{"compound": "Ca3Be2(HPO4)2(PO4)2·4H2O", "space_group": "P21/c", "method": "r²SCAN shifted to the HSE06 gap", "onset of direct absorption at 1 per μm [eV]": 8.35, "calculated onset above band gap [eV]": 1.11, "onset of direct absorption at 10 per μm [eV]": 8.94, "direct absorption at 589 nm [per μm]": 0.00, "efficiency of an ideal solar cell 0.5 μm thick by direct absorption [%]": 0.0}
{"compound": "TlV3O8", "space_group": "P21/m", "method": "r²SCAN shifted to the HSE06 gap", "onset of direct absorption at 1 per μm [eV]": 3.27, "calculated onset above band gap [eV]": 0.41, "onset of direct absorption at 10 per μm [eV]": 3.49, "direct absorption at 589 nm [per μm]": 0.00, "efficiency of an ideal solar cell 0.5 μm thick by direct absorption [%]": 2.7}
{"compound": "C12H18N4", "space_group": "P21/c", "method": "r²SCAN+rVV10 shifted to the HSE06 gap", "onset of direct absorption at 1 per μm [eV]": 4.12, "calculated onset above band gap [eV]": 0.07, "onset of direct absorption at 10 per μm [eV]": 4.12, "direct absorption at 589 nm [per μm]": 0.00, "efficiency of an ideal solar cell 0.5 μm thick by direct absorption [%]": 0.0}
{"compound": "Cs6AtBr5", "space_group": "C2/m", "method": "r²SCAN shifted to the HSE06 gap with spin–orbit coupling", "onset of direct absorption at 1 per μm [eV]": 4.23, "calculated onset above band gap [eV]": 0.10, "onset of direct absorption at 10 per μm [eV]": 5.40, "direct absorption at 589 nm [per μm]": 0.00, "efficiency of an ideal solar cell 0.5 μm thick by direct absorption [%]": 0.0}
{"compound": "RbLiMnCl4", "space_group": "P21/m", "method": "r²SCAN+U+rVV10 shifted to the HSE06 gap", "onset of direct absorption at 1 per μm [eV]": 5.81, "calculated onset above band gap [eV]": 0.15, "onset of direct absorption at 10 per μm [eV]": 6.21, "direct absorption at 589 nm [per μm]": 0.00, "efficiency of an ideal solar cell 0.5 μm thick by direct absorption [%]": 0.0}
{"compound": "MgSb2F12", "space_group": "C2", "method": "r²SCAN+rVV10 shifted to the HSE06 gap", "onset of direct absorption at 1 per μm [eV]": 6.94, "calculated onset above band gap [eV]": 0.04, "onset of direct absorption at 10 per μm [eV]": 7.64, "direct absorption at 589 nm [per μm]": 0.00, "efficiency of an ideal solar cell 0.5 μm thick by direct absorption [%]": 0.0}
{"compound": "NaAmMo2O8", "space_group": "I-4", "method": "r²SCAN shifted to the HSE06 gap", "onset of direct absorption at 1 per μm [eV]": 3.47, "calculated onset above band gap [eV]": 0.07, "onset of direct absorption at 10 per μm [eV]": 3.57, "direct absorption at 589 nm [per μm]": 0.00, "efficiency of an ideal solar cell 0.5 μm thick by direct absorption [%]": 0.8}
{"compound": "BaS3O9", "space_group": "P21", "method": "r²SCAN shifted to the HSE06 gap", "onset of direct absorption at 1 per μm [eV]": 4.80, "calculated onset above band gap [eV]": 0.03, "onset of direct absorption at 10 per μm [eV]": 4.89, "direct absorption at 589 nm [per μm]": 0.00, "efficiency of an ideal solar cell 0.5 μm thick by direct absorption [%]": 0.0}
{"compound": "C15H14O2", "space_group": "P-1", "method": "r²SCAN+rVV10 shifted to the HSE06 gap", "onset of direct absorption at 1 per μm [eV]": 3.30, "calculated onset above band gap [eV]": 0.03, "onset of direct absorption at 10 per μm [eV]": 3.43, "direct absorption at 589 nm [per μm]": 0.00, "efficiency of an ideal solar cell 0.5 μm thick by direct absorption [%]": 2.1}
{"compound": "C4H12Cl2CoN20", "space_group": "P4nc", "method": "r²SCAN+rVV10 shifted to the HSE06 gap", "onset of direct absorption at 1 per μm [eV]": 5.37, "calculated onset above band gap [eV]": 0.76, "onset of direct absorption at 10 per μm [eV]": 5.42, "direct absorption at 589 nm [per μm]": 0.00, "efficiency of an ideal solar cell 0.5 μm thick by direct absorption [%]": 0.0}
{"compound": "RbEuI3", "space_group": "Cmcm", "method": "r²SCAN+rVV10 shifted to the HSE06 gap", "onset of direct absorption at 1 per μm [eV]": 3.21, "calculated onset above band gap [eV]": 0.07, "onset of direct absorption at 10 per μm [eV]": 4.07, "direct absorption at 589 nm [per μm]": 0.00, "efficiency of an ideal solar cell 0.5 μm thick by direct absorption [%]": 2.7}
{"compound": "CsKH4", "space_group": "P1", "method": "r²SCAN shifted to the HSE06 gap", "onset of direct absorption at 1 per μm [eV]": 3.81, "calculated onset above band gap [eV]": 0.08, "onset of direct absorption at 10 per μm [eV]": 4.17, "direct absorption at 589 nm [per μm]": 0.00, "efficiency of an ideal solar cell 0.5 μm thick by direct absorption [%]": 0.3}
{"compound": "wurtz-kesterite Li2CoSnS4", "method": "r²SCAN shifted to the HSE06 gap", "onset of direct absorption at 1 per μm [eV]": 3.23, "calculated onset above band gap [eV]": 0.20, "onset of direct absorption at 10 per μm [eV]": 3.50, "direct absorption at 589 nm [per μm]": 0.00, "efficiency of an ideal solar cell 0.5 μm thick by direct absorption [%]": 2.4}
{"compound": "CuGaIBr3", "space_group": "P1", "method": "r²SCAN+rVV10 shifted to the HSE06 gap", "onset of direct absorption at 1 per μm [eV]": 3.34, "calculated onset above band gap [eV]": 0.09, "onset of direct absorption at 10 per μm [eV]": 3.74, "direct absorption at 589 nm [per μm]": 0.00, "efficiency of an ideal solar cell 0.5 μm thick by direct absorption [%]": 2.1}
{"compound": "C7H4Cl2N4", "space_group": "P21/c", "method": "r²SCAN+rVV10 shifted to the HSE06 gap", "onset of direct absorption at 1 per μm [eV]": 4.37, "calculated onset above band gap [eV]": 0.33, "onset of direct absorption at 10 per μm [eV]": 4.47, "direct absorption at 589 nm [per μm]": 0.00, "efficiency of an ideal solar cell 0.5 μm thick by direct absorption [%]": 0.0}
{"compound": "LiCaMgSiN3", "space_group": "C2/m", "method": "r²SCAN shifted to the HSE06 gap", "onset of direct absorption at 1 per μm [eV]": 4.63, "calculated onset above band gap [eV]": 0.44, "onset of direct absorption at 10 per μm [eV]": 5.25, "direct absorption at 589 nm [per μm]": 0.00, "efficiency of an ideal solar cell 0.5 μm thick by direct absorption [%]": 0.0}